First-principles data

Formula & Space group & Method & Remark & Activation barrier E$_{a}$ for H$_{2}$O(ads) dissociation with the exchange-correlation functional employed [eV] & Saddle-point energy for dissociating H$_{2}$O with the trial's exchange-correlation functional [eV] \\
\hline
orthorhombic VYO$_{3}$ (121) & Pnma & DFT-r2SCAN & on (121), O next to Y, H to O & 0.05 & -1.17 \\